[GGA-PBEsol] Y4PdPtAl2 [Pmm2]: cell volume V (Z = 1) = 181.8 Å³
[r²SCAN+rVV10] MnGeI4 [C2/m, No. 12]: unit cell volume (12 atoms) = 415.4 Å³
[SevenNet-l3i5 (machine-learned potential)] CsKNaP [P-3m1]: unit cell volume (Z = 2) = 279.6 Å³
[HSE] BaMgO2 (barium magnesium oxide) [P4/nmm, No. 129]: cell volume V (8 atoms) = 120.1 Å³